Calculated properties

C5H3CuIN3S (space group P2_1/c, no. 14) was studied in r²SCAN+rVV10, where its bulk modulus K equals 15 GPa. Experiment gives BAs (F-43m) a bulk modulus of 148 GPa (cubic). Within PBE+D3, cubic boron arsenide is found to have a bulk modulus K of 139 GPa. Within DFT-r2SCAN, Sc3ZrC2Se2 (space group P3m1, no. 156) is found to have a bulk modulus K of 132 GPa. PbBrI (space group P-62m, no. 189) was studied in AM05, where its bulk modulus K equals 36 GPa.